Computed values

With HSE, we obtain for Cs3LiSc2Cl9 [P-3m1] a calculated spin-resolved band gap (one channel) of 5.70 eV.

With HSE, we obtain for Cs3Sr4F12 [Im-3] a calculated spin-resolved band gap (one channel) of 8.61 eV.

Calculations on PuCa₄Te₅ [I4/mmm, #139] with HSE yield a calculated spin-resolved band gap (one channel) of 2.23 eV.

With HSE, we obtain for ThFeRa₂O₆ [Fm3̄m, #225] a calculated spin-resolved band gap (one channel) of 3.56 eV.

Calculations on RhBa₆S₂Br₃ [C2/m, #12] with HSE yield a calculated spin-resolved band gap (one channel) of 1.59 eV.

Calculations on Sr2MnGaSe5 [Cmc21] with HSE yield a calculated spin-resolved band gap (one channel) of 2.12 eV.

With HSE, we obtain for PaAcK₂Te₄ [P2/m, #10] a calculated spin-resolved band gap (one channel) of 2.31 eV.

Calculations on RhCr₂Ag₂S₆ [C2/m, #12] with HSE yield a calculated spin-resolved band gap (one channel) of 2.55 eV.

Calculations on U₂PdRbS₄ [Cmcm, #63] with HSE yield a calculated spin-resolved band gap (one channel) of 1.22 eV.

With HSE, we obtain for Ba2LaThO6 [P21/c] a calculated spin-resolved band gap (one channel) of 6.07 eV.

Calculations on Ta₂Am₅O₁₂ [C2/m, #12] with HSE yield a calculated spin-resolved band gap (one channel) of 4.65 eV.

Calculations on IrCrO₄ [P2/c, #13] with HSE yield a calculated spin-resolved band gap (one channel) of 3.54 eV.

With HSE, we obtain for Rb2BaV3F12 [C2/m] a calculated spin-resolved band gap (one channel) of 7.93 eV.

With HSE, we obtain for K4PaNp3S8 [R-3m] a calculated spin-resolved band gap (one channel) of 3.80 eV.

With HSE, we obtain for ZrMnTlTe₃ [Cmcm, #63] a calculated spin-resolved band gap (one channel) of 1.01 eV.

With HSE, we obtain for NiPS [P2₁3, #198] a calculated spin-resolved band gap (one channel) of 2.42 eV.

Calculations on Ba2YHfO6 [Fm-3m] with HSE yield a calculated spin-resolved band gap (one channel) of 6.31 eV.

With HSE, we obtain for Ca₂KCs₃F₉ [P3̄m1, #164] a calculated spin-resolved band gap (one channel) of 9.03 eV.

With HSE, we obtain for PuPa₂O₆ [P3̄m1, #164] a calculated spin-resolved band gap (one channel) of 5.46 eV.

With HSE, we obtain for VU₂Se₆ [C2/m, #12] a calculated spin-resolved band gap (one channel) of 2.35 eV.

Calculations on Rb2K3O3 [Cm] with HSE yield a calculated spin-resolved band gap (one channel) of 1.64 eV.

Calculations on K2V3MoF12 [R-3m] with HSE yield a calculated spin-resolved band gap (one channel) of 8.38 eV.

Calculations on Cu₃NbP₄O₁₆ [Pm, #6] with HSE yield a calculated spin-resolved band gap (one channel) of 3.42 eV.

With HSE, we obtain for TcLiBr₆ [C2/m, #12] a calculated spin-resolved band gap (one channel) of 2.19 eV.